{"compound": "Sb16Se21S3", "space_group": "P-1", "method": "diffusion Monte Carlo on cohesion (with LDA's fixed nodes)", "DMC cohesive energy [eV per atom]": 2.826}